DFT results

* Al₀.₃₇₅Ga₀.₆₂₅N/In₀.₂₅Al₀.₇₅N interface, coherently strained to (0001)-oriented GaN: HSE06+SOC calculated energy gap of Al₀.₃₇₅Ga₀.₆₂₅N 3.88 eV, calculated energy gap of In₀.₂₅Al₀.₇₅N 3.57 eV